rhombohedral NaLiBi$_{2}$Te$_{4}$ (#166) by r²SCAN -> cell volume V (hexagonal axes) 755.8 Å³, number of formula units Z 3, volume per atom 31.49 Å³
hexagonal LaH$_{3}$O$_{3}$ (#176) by SevenNet-0 (machine-learned potential) -> unit cell volume 146.0 Å³, number of atoms in the cell 14
tetragonal Ag$_{2}$ZnSiSe$_{4}$ (#82) by r2SCAN+D3(BJ)-ATM -> volume of the unit cell (16 atoms) 380.7 Å³, volume per atom 23.79 Å³
hexagonal MgZr$_{5}$Sn$_{3}$ (#193) by r²SCAN -> unit cell volume 394.2 Å³, number of formula units Z 2
tetragonal ScMn$_{2}$Al$_{4}$ (#139) by MACE-MPA-0 (machine-learned potential) -> unit cell volume (Z = 2) 211.3 Å³
tetragonal Ag$_{2}$CuGeTe$_{4}$ (#121) by PBEsol -> unit cell volume 454.8 Å³, number of atoms in the cell 16, volume per atom 28.42 Å³
trigonal Ga$_{2}$AlAs$_{3}$ (#156) by SevenNet-l3i5 (machine-learned potential) -> volume of the conventional unit cell (6 atoms) 142.7 Å³
orthorhombic SrZnOTe (#63) by SevenNet-l3i5 (machine-learned potential) -> unit cell volume (Z = 4) 359.3 Å³
cubic Li$_{3}$VS$_{4}$ (#215) by PBEsol -> cell volume (8 atoms) 204.1 Å³
tetragonal K$_{3}$RbCl$_{8}$F$_{4}$ (#139) by PBEsol -> cell volume V 790.7 Å³, number of formula units Z 2, volume per atom 24.71 Å³
orthorhombic HoFeO$_{3}$ by revPBE+D3 -> unit cell volume (Z = 4) 223.4 Å³
orthorhombic La$_{2}$Te$_{3}$ (#62) by r2SCAN+rVV10 -> cell volume V (20 atoms) 683.6 Å³, volume per atom 34.18 Å³
Rb2HgSe (Fm-3m) by r²SCAN -> unit cell volume 565.3 Å³, number of atoms in the cell 16
orthorhombic BeHfO$_{3}$ (#62) by r²SCAN -> unit cell volume 173.4 Å³, number of atoms in the cell 20, volume per atom 8.670 Å³
tetragonal VSb$_{2}$ (#140) by r²SCAN -> unit cell volume (Z = 4) 256.7 Å³
trigonal TiPt$_{4}$S$_{4}$Se$_{6}$ (#156) by rev-vdW-DF2 -> volume of the unit cell (15 atoms) 301.5 Å³
cubic UAl$_{2}$ (#227) by HSE06 (remark: doubtful) -> volume of the conventional unit cell 465.6 Å³, number of formula units Z 8
triclinic Bi$_{4}$MnFe$_{3}$O$_{12}$ (#1) by r²SCAN -> cell volume V 248.8 Å³, number of atoms in the cell 20, volume per atom 12.44 Å³
cubic HfS$_{2}$ (#205) by PBEsol -> cell volume V (Z = 4) 241.8 Å³, volume per atom 20.15 Å³
rhombohedral Ag$_{2}$ZrTeO$_{6}$ (#148) by r²SCAN -> cell volume (hexagonal axes, 30 atoms) 369.0 Å³, volume per atom 12.30 Å³
cubic Fe$_{13}$Ge$_{3}$ (#221) by PBEsol -> unit-cell volume (16 atoms) 178.2 Å³, volume per atom 11.13 Å³
orthorhombic Hf$_{2}$FeSi (#63) by PBEsol -> cell volume V 254.6 Å³, number of atoms in the cell 16
tetragonal Cs$_{2}$Ca$_{2}$AsSb (#99) by HSE06 -> cell volume V 243.6 Å³, number of formula units Z 1, volume per atom 40.60 Å³
Ti$_{2}$CCl$_{2}$ MXene by r²SCAN -> unit cell volume 80.15 Å³, number of atoms in the cell 5